Within DFT (r2SCAN), GaIn$_2$Sr$_6$ (Fmmm, No. 69) is found to have a magnitude of the Ga quadrupole coupling constant of 6.11 MHz and a Ga NQR frequency ν$_{NQR}$ (highest line) of 3.26 MHz.